First-principles data

Calculations on WSiC2 [R3m] with PET-OMat-S (machine-learned potential) yield a unit-cell volume (hexagonal axes) of 140.5 Å³ and a number of formula units Z of 3.
With PET-OMat-S (machine-learned potential), we obtain for Zn3MgSeTe3 [Pmm2] a unit-cell volume (8 atoms) of 232.3 Å³.
With r2SCAN, we obtain for Cu2MgSiTeS3 [Cm] a unit-cell volume (16 atoms) of 328.5 Å³ and a volume per atom of 20.53 Å³.
With r2SCAN, we obtain for Nb7Rh6 [R-3m] a unit-cell volume (hexagonal axes) of 629.6 Å³ and a number of formula units Z of 3.
With r2SCAN+SOC, we obtain for Al2K2Po3Te [Fmm2] a unit-cell volume of 1117 Å³ and a number of formula units Z of 4.
With WC, we obtain for calcium hydride bromide (CaHBr) [P63/mmc] a unit-cell volume (Z = 2) of 110.6 Å³ and a volume per atom of 18.43 Å³.
With r2SCAN, we obtain for Fe6Ge2B [P-62m] a unit-cell volume of 102.4 Å³ and a number of atoms in the cell of 9.
Calculations on Pb2InAg [P-6m2] with SCAN yield a unit-cell volume (8 atoms) of 221.2 Å³.